HSEsol predicts that the (0001) surface plane of In3Rh2 (P-3m1, trigonal) (slab thickness = 10.9 Å) has a calculated E_gap of 0.00 eV.

r2SCAN gives AsLuOZn (R-3m, rhombohedral) a calculated E_gap of 0.76 eV.